N3Zr4 [P4/mmm] by PBEsol -> cell volume V (Z = 3) 283.3 Å³